DFT results

## Re3B (Cmcm)
HSE06 results
cell volume V: 194.9 Å³
number of formula units Z: 4

## AlCaSnZn₂ (F222, orthorhombic)
LDA results
cell volume V (Z = 4): 393.2 Å³
volume per atom: 19.66 Å³

## Ag₂CaP (Cm, monoclinic)
PET-OMat-S (machine-learned potential) results
cell volume V (8 atoms): 182.4 Å³

## ZrC (P6/mmm)
r2SCAN results
cell volume V: 82.12 Å³
number of atoms in the cell: 6

## CsIrS₂ (P6₃/mmc, hexagonal)
PBEsol results
cell volume V (8 atoms): 172.1 Å³

## Cu₂RuV (P4/mmm, tetragonal)
PBEsol results
cell volume V: 48.76 Å³
number of formula units Z: 1

## Ba₂Br₂CdO₂ (C2/m, monoclinic)
r²SCAN+rVV10 results
cell volume V (14 atoms): 356.2 Å³
volume per atom: 25.44 Å³

## Mn₂Pd₃ (I4/mmm, tetragonal)
PBEsol results
remark: not the ground state
cell volume V: 144.4 Å³
number of formula units Z: 2
volume per atom: 14.44 Å³

## ClCr₂P (R3m, rhombohedral)
rev-vdW-DF2 results
cell volume V (hexagonal axes): 230.0 Å³
number of atoms in the cell: 12

## Hf₂N₄VZr (Pmm2, orthorhombic)
PBEsol results
cell volume V: 86.47 Å³
number of formula units Z: 1
volume per atom: 10.81 Å³

## Au₂HPS₄ (P1, triclinic)
optPBE-vdW results
cell volume V (Z = 1): 188.4 Å³
volume per atom: 23.55 Å³

## RbPt4Si4 (I4/m)
r2SCAN results
cell volume V: 330.8 Å³
number of atoms in the cell: 18

## Ca2Pt7ZnP3 (I-4m2)
r2SCAN results
cell volume V (Z = 2): 433.2 Å³

## BaCaS₂ (R3̄m, rhombohedral)
PBEsol+D3 results
cell volume V (hexagonal axes, 12 atoms): 318.0 Å³

## AgAuHf₈Ir₂ (I4/mmm, tetragonal)
HSEsol results
cell volume V: 461.2 Å³
number of atoms in the cell: 24

## CrO3 (Ama2)
SevenNet-0+D3(BJ) (machine-learned potential) results
cell volume V: 223.0 Å³
number of atoms in the cell: 16
volume per atom: 13.94 Å³

## Pd₈Se (P6̄2m, hexagonal)
r2SCAN results
cell volume V: 138.2 Å³
number of atoms in the cell: 9

## CuInNb₄ (I422, tetragonal)
SevenNet-0 (machine-learned potential) results
cell volume V (12 atoms): 212.7 Å³

## BaAgZn6 (P4/mmm)
r2SCAN results
cell volume V (Z = 1): 163.8 Å³
volume per atom: 20.48 Å³

## AgBeCuSnTe₄ (I4̄, tetragonal)
MACE-MPA-0 (machine-learned potential) results
cell volume V: 468.7 Å³
number of formula units Z: 2
volume per atom: 29.29 Å³

## rhombohedral AgBiSe2 (R-3m)
MACE-MPA-0 (machine-learned potential) results
cell volume V (hexagonal axes): 303.8 Å³
number of formula units Z: 3

## Ti3Ag (Pm-3n)
WC results
cell volume V (Z = 2): 131.3 Å³

## TiGe3 (Cmcm)
GAM results
cell volume V: 266.1 Å³
number of formula units Z: 4
volume per atom: 16.63 Å³

## BaSiF (R-3m)
PBEsol results
cell volume V (hexagonal axes, 18 atoms): 400.2 Å³

## LiY3Zn4 (Im-3m)
r2SCAN results
cell volume V (16 atoms): 344.3 Å³

## Au₂InSn₂ (P6₃/mmc, hexagonal)
PET-OMAD-S (machine-learned potential) results
cell volume V (10 atoms): 233.3 Å³

## O₇Ti₆ (P1̄, triclinic)
r²SCAN+U results
cell volume V (Z = 1): 142.7 Å³

## Rb2SrCdAs2 (P-4m2)
r2SCAN results
cell volume V: 202.0 Å³
number of atoms in the cell: 6

## Ge₂NiTm (Immm, orthorhombic)
PBE results
cell volume V: 556.8 Å³
number of formula units Z: 8

## FeNi₃ (I4/mmm, tetragonal)
r2SCAN results
cell volume V: 86.71 Å³
number of atoms in the cell: 8
volume per atom: 10.84 Å³

## chalcopyrite copper aluminum sulfide (I4̄2d, tetragonal)
HSE06 results
cell volume V (Z = 4): 298.9 Å³
volume per atom: 18.68 Å³

## boron phosphide (BP) (P6₃/mmc, hexagonal)
rev-vdW-DF2 results
cell volume V: 63.99 Å³
number of atoms in the cell: 4